Simulation summary

compound; space group; method; binding energy Eb of the Frohlich hole polaron [meV]; large-polaron binding energy for electrons [meV]
Cu2SiS3; Cmc21; r²SCAN; 18; 15